DFT results

With r²SCAN+U, we obtain for rhombohedral Ti6Fe6Zn11O32 (R32) a cell volume V (hexagonal axes, 165 atoms) of 1800 Å³.